At the r2SCAN with hybrid band edges level, amorphous Al0.6La0.4O0.91N0.39 on 4H-SiC (remark: a learned potential made the glass; this method failed a lab check: barrier for electrons) shows an electron barrier height of 0.525 eV.
According to r2SCAN+rVV10, K2ZnGeS4 (I-4) has an energy above hull (E$_{hull}$) of 23 meV atom⁻¹, a cohesive energy (E$_{coh}$) of 3.54 eV per atom and a theoretical density of 2.92 g/cc.
According to r²SCAN, Hf$_{2}$V$_{3}$Si$_{4}$ (#14) has an elastic constant C$_{44}$ of 118 GPa, an elastic constant C$_{55}$ of 116 GPa, an elastic constant C$_{66}$ of 146 GPa, an elastic constant C$_{15}$ of -3.0 GPa, an elastic constant C$_{25}$ of -3.7 GPa and an elastic constant C$_{35}$ of 2.2 GPa.
According to HSE06, NpPuO$_{5}$ (#15) has a calculated smallest direct band-gap energy E$_{g}$,dir of 2.37 eV.
At the HSE06 + spin-orbit coupling level, the interface of ZnTe$_{0.125}$Se$_{0.875}$ with Ge (substrate: Ge(110)) (remark: this method failed a lab check: barrier for electrons) shows a conduction-band edge of Ge above that of ZnTe0.125Se0.875 of -0.088 eV.
According to r²SCAN, Li$_{2}$BaSnS$_{4}$ (#121) has a mean atomic volume of 24.0 A^3/atom.
At the r²SCAN level, TiTa(PO$_{4}$)$_{3}$ (#161) shows an energy above hull (E$_{hull}$) of 0.0 meV atom⁻¹, a cohesive energy (E$_{coh}$) of 6.10 eV per atom, a theoretical density of 3.61 g/cc and an E$_{form}$ (SOC) of -2.755 eV per atom.
According to r²SCAN, Sn2PSe (R-3m) has a minimum plasma frequency over polarization directions of 5.60 eV, a ratio of the second-largest to the largest principal plasma energy of 1, a total solar absorptance of a smooth, flat surface of 37 %, a light transmittance τ$_{v}$ of a layer of thickness 10 nm under daylight illumination of 8 %, a localised surface plasmon Q factor (−ε$_{1}$/ε$_{2}$) for 633 nm light of 0.00 and a reflectance at 633 nm of 64 %.